First-principles data

Calculations on the (001) surface of W2Mo (I4/mmm) (4.7 Å film) with PBEsol yield a work function φ of 4.27 eV.
Calculations on a (110)-oriented CsCl-type TiZn surface (6.6 Å thick film) with PBE yield a work function φ of 3.69 eV.
Calculations on a (11-20)-oriented hexagonal YSi2 surface (10.2 Å thick film) with PBE yield a work function φ of 3.79 eV. In the lab, YSi2 (phase not stated) shows a work function of 3.48 eV (thermionic emission).
Calculations on a (10-10)-oriented L11 PtCu surface (3.9 Å thick film) with PBE yield a work function φ of 5.28 eV.
Calculations on a (101)-oriented SrRh2B2 surface (No. 70) with r2SCAN yield a work function φ of 3.71 eV.
Calculations on a (001)-oriented NaHf2RuAu2 surface (No. 123) with r2SCAN yield a work function φ of 1.74 eV.
Calculations on a (0001)-oriented NaLiPt2Al2 surface (No. 164) with r²SCAN+rVV10 yield a work function φ of 2.70 eV.
Calculations on a (110)-oriented BaFe2S3 surface (No. 63) (6.8 Å thick film) with PBE (remark: doubtful) yield a work function φ of 3.42 eV.
With r²SCAN+rVV10, we obtain for a (001)-oriented Hf2N2Te surface (No. 139) a work function φ of 4.86 eV.
Calculations on a (001)-oriented LaScSi surface (No. 129) with r2SCAN yield a work function φ of 2.41 eV.
Calculations on a (111)-oriented ScRu2Sb surface (No. 225) with r²SCAN+rVV10 yield a work function φ of 3.11 eV.
Calculations on a (010)-oriented Ta2MoCN2 surface (No. 38) (13.6 Å thick film) with PBEsol yield a work function φ of 4.44 eV.